With DFT-PBEsol, we obtain for Ge₂N₂O (Cmc2₁, #36) a volume of the conventional unit cell (Z = 4) of 277.2 Å³.
Calculations on Al5NAs3Sb (Cm) with PET-OMAD-S (machine-learned potential) yield a conventional cell volume (20 atoms) of 413.3 Å³.
With DFT (r2SCAN), we obtain for Cs₃K₂AgSb₂ (R3̄m, #166) a unit cell volume (hexagonal axes, Z = 3) of 1004 Å³.
With PET-OMat-S (machine-learned potential), we obtain for Sc9Ni2Pd (Immm) a unit cell volume (Z = 2) of 491.4 Å³ and a volume per atom of 20.47 Å³.
With EAM (force field), we obtain for Ni₆AlCu (C2/m, #12) a conventional cell volume (Z = 2) of 184.5 Å³.
Calculations on tetragonal KHF₂ with DFT-PBEsol yield a unit cell volume (16 atoms) of 213.1 Å³ and a volume per atom of 13.32 Å³.
Calculations on La₃Sc₇Pt₄ (C2/m, #12) with DFT (r2SCAN) yield a conventional cell volume (28 atoms) of 658.8 Å³ and a volume per atom of 23.53 Å³.
Calculations on Y₄N₂S₃ (C2/c, #15) with DFT (r2SCAN) yield a cell volume V (72 atoms) of 1434 Å³ and a volume per atom of 19.92 Å³.